DFT-r2SCAN run on γ''-NbNi3 in I4/mmm, +2% uniaxial strain along [001], other dimensions held finished: lowest optical phonon frequency at Γ (imaginary shown as negative) = 168.4 cm⁻¹
SevenNet-l3i5 (machine-learned potential) run on TiTa2Cr in P4/mmm, no. 123 finished: lowest optical phonon frequency at Γ (imaginary shown as negative) = 71.52 cm⁻¹
DFT-PBEsol run on Li2InGaO4 in I-4 finished: lowest optical phonon frequency at Γ (imaginary shown as negative) = 152.3 cm⁻¹
MACE-MPA-0 (machine-learned potential) run on HfTaIn4 in P4/mmm, no. 123, +2% biaxial strain parallel to (001), zero out-of-plane strain finished: lowest optical phonon frequency at Γ (imaginary shown as negative) = 51.41 cm⁻¹
PET-OMat-S (machine-learned potential) run on RuCoPtPd in Pmmm finished: lowest optical phonon frequency at Γ (imaginary shown as negative) = 113.1 cm⁻¹
DFT-PBEsol run on V2CrRu9 in P4/mmm finished: lowest optical phonon frequency at Γ (imaginary shown as negative) = 96.24 cm⁻¹
DFT-HSE06 run on BaAg2As2 in P4/mmm, no. 123 finished: lowest optical phonon frequency at Γ (imaginary shown as negative) = 73.57 cm⁻¹
MACE-MPA-0 (machine-learned potential) run on K5PtCuO2 in P4/mmm, no. 123 finished: lowest optical phonon frequency at Γ (imaginary shown as negative) = 16.92 cm⁻¹
MACE-MPA-0+D3(BJ) (machine-learned potential) run on AuBiOSe in P4/nmm, no. 129, in the unit cell of AgBiOSe finished: lowest optical phonon frequency at Γ (imaginary shown as negative) = -43.11 cm⁻¹
DFT-PBEsol run on MoPt2 in Immm, no. 71, uniaxial strain ∥ [010]: -3% finished: lowest optical phonon frequency at Γ (imaginary shown as negative) = 118.0 cm⁻¹
MACE-MPA-0 (machine-learned potential) run on A15 Ta3Au in Pm-3n, no. 223, (001) biaxial strain, ε = -1% finished: lowest optical phonon frequency at Γ (imaginary shown as negative) = 52.21 cm⁻¹
DFT-PBEsol run on MgGeO3 in R32 finished: lowest optical phonon frequency at Γ (imaginary shown as negative) = 207.3 cm⁻¹, average high-frequency dielectric constant = 3.871, mean κ_lat (T = 300 K) = 14.31 W/m·K, in-plane (⊥ c) lattice thermal conductivity at room temperature = 13.17 W/m·K, c-axis component of the lattice thermal conductivity tensor at room temperature = 16.60 W/m·K, mean κ_lat of the monoisotopic crystal at room temperature = 14.60 W/m·K